Calculated properties

NiCu₂Au (Pmmm) / DFT-r2SCAN / principal component of the electric field gradient at the nickel site: -0.45 ×10²¹ V/m² / quadrupole asymmetry parameter for nickel: 0.87 / size of the Ni NMR quadrupolar coupling C_Q: 1.76 MHz / Ni NQR frequency ν_NQR (highest line): 0.986 MHz / principal component of the electric field gradient at the copper site: 0.36 ×10²¹ V/m² / quadrupole asymmetry parameter for copper: 0.12
BaP2TeO8 (R32) / DFT-r2SCAN / principal component of the electric field gradient at the tellurium site: -1.84 ×10²¹ V/m² / quadrupole asymmetry parameter for tellurium: 0.00
NbVS2 (Pnma) / DFT-r2SCAN / principal component of the electric field gradient at the niobium site: -4.02 ×10²¹ V/m² / quadrupole asymmetry parameter for niobium: 0.63 / size of the Nb NMR quadrupolar coupling C_Q: 31.1 MHz / Nb NQR frequency ν_NQR (highest line): 5.01 MHz / principal component of the electric field gradient at the vanadium site: -3.87 ×10²¹ V/m² / quadrupole asymmetry parameter for vanadium: 0.56
Zn₃Al (P4/mmm) / DFT-r2SCAN / principal component of the electric field gradient at the aluminum site: 0.73 ×10²¹ V/m² / quadrupole asymmetry parameter for aluminum: 0.00 / size of the Al NMR quadrupolar coupling C_Q: 2.60 MHz / Al NQR frequency ν_NQR (highest line): 0.781 MHz
La₆PtAs₂S₃ (C2/m) / r2SCAN+rVV10 / principal component of the electric field gradient at the arsenic site: 1.34 ×10²¹ V/m² / quadrupole asymmetry parameter for arsenic: 0.38 / size of the As NMR quadrupolar coupling C_Q: 10.1 MHz / As NQR frequency ν_NQR (highest line): 5.15 MHz
ordered Sr₀.₅Ca₀.₅RuSi₂ (Pm) / DFT-r2SCAN / principal component of the electric field gradient at the strontium site: 0.69 ×10²¹ V/m² / quadrupole asymmetry parameter for strontium: 0.77 / size of the Sr NMR quadrupolar coupling C_Q: 5.12 MHz / Sr NQR frequency ν_NQR (highest line): 0.811 MHz / principal component of the electric field gradient at the calcium site: -0.21 ×10²¹ V/m² / quadrupole asymmetry parameter for calcium: 0.54
Ce₂VCdAs₂O₂ (P-4m2) / DFT-r2SCAN / principal component of the electric field gradient at the arsenic site: -6.25 ×10²¹ V/m² / quadrupole asymmetry parameter for arsenic: 0.68 / size of the As NMR quadrupolar coupling C_Q: 47.0 MHz / As NQR frequency ν_NQR (highest line): 25.2 MHz
Pd₈Cu₂Bi (C2/m) / DFT-r2SCAN / principal component of the electric field gradient at the copper site: -0.72 ×10²¹ V/m² / quadrupole asymmetry parameter for copper: 0.30 / size of the Cu NMR quadrupolar coupling C_Q: 3.83 MHz / Cu NQR frequency ν_NQR (highest line): 1.94 MHz / principal component of the electric field gradient at the bismuth site: -14.5 ×10²¹ V/m² / quadrupole asymmetry parameter for bismuth: 0.64
MgRh4Sn6 (I-42m) / DFT-r2SCAN / principal component of the electric field gradient at the magnesium site: 1.38 ×10²¹ V/m² / quadrupole asymmetry parameter for magnesium: 0.00 / size of the Mg NMR quadrupolar coupling C_Q: 6.64 MHz / Mg NQR frequency ν_NQR (highest line): 1.99 MHz / principal component of the electric field gradient at the rhodium site: -3.68 ×10²¹ V/m² / quadrupole asymmetry parameter for rhodium: 0.56
ordered Hf₁.₅Ti₀.₅Zn (P4mm) / DFT-r2SCAN / principal component of the electric field gradient at the titanium site: 0.27 ×10²¹ V/m² / quadrupole asymmetry parameter for titanium: 0.00 / size of the Ti NMR quadrupolar coupling C_Q: 1.63 MHz / Ti NQR frequency ν_NQR (highest line): 0.349 MHz
scheelite-type silver(I) periodate / DFT-r2SCAN / principal component of the electric field gradient at the oxygen site: 19.2 ×10²¹ V/m² / quadrupole asymmetry parameter for oxygen: 0.12 / size of the O NMR quadrupolar coupling C_Q: 11.9 MHz / O NQR frequency ν_NQR (highest line): 3.55 MHz
Mg2InBi (P4/mmm) / r2SCAN+rVV10 / principal component of the electric field gradient at the magnesium site: -0.14 ×10²¹ V/m² / quadrupole asymmetry parameter for magnesium: 0.59 / size of the Mg NMR quadrupolar coupling C_Q: 0.694 MHz / Mg NQR frequency ν_NQR (highest line): 0.196 MHz / principal component of the electric field gradient at the indium site: -7.27 ×10²¹ V/m² / quadrupole asymmetry parameter for indium: 0.00
LaY₃Cr₄O₁₂ (Pm) / r2SCAN+U / principal component of the electric field gradient at the lanthanum site: -11.0 ×10²¹ V/m² / quadrupole asymmetry parameter for lanthanum: 0.45 / size of the La NMR quadrupolar coupling C_Q: 54.8 MHz / La NQR frequency ν_NQR (highest line): 11.5 MHz
TaRhPt₂ (Amm2) / DFT-r2SCAN / principal component of the electric field gradient at the rhodium site: 3.95 ×10²¹ V/m² / quadrupole asymmetry parameter for rhodium: 0.20
Sr(HSeO3)2 (P-1) / r2SCAN+rVV10 / principal component of the electric field gradient at the strontium site: -5.39 ×10²¹ V/m² / quadrupole asymmetry parameter for strontium: 0.57 / size of the Sr NMR quadrupolar coupling C_Q: 39.7 MHz / Sr NQR frequency ν_NQR (highest line): 6.44 MHz
C6H6CeNO8S (P-1) / r2SCAN+rVV10 / principal component of the electric field gradient at the nitrogen site: 4.15 ×10²¹ V/m² / quadrupole asymmetry parameter for nitrogen: 0.07 / size of the N NMR quadrupolar coupling C_Q: 2.05 MHz / N NQR frequency ν_NQR (highest line): 1.57 MHz / principal component of the electric field gradient at the sulfur site: -1.93 ×10²¹ V/m² / quadrupole asymmetry parameter for sulfur: 0.82